DFT results

r²SCAN gives CoRu8Nb2Ta (space group Cm) a shortest Ru–X distance (X in the first shell) of 2.692 Å and a maximum distance from Ru to its first-shell neighbors of 2.778 Å.